Calculated properties

| Compound | Space group | Functional | Result |
|---|---|---|---|
| Al2NP | P-4m2 | PET-OMAD-S (machine-learned potential) | unit-cell volume 59.10 Å³; number of formula units Z 1 |
| trigonal MgNb$_2$O$_6$ (magnesium metaniobate) | P3, #143 | r2SCAN+U | unit-cell volume (Z = 1) 101.1 Å³ |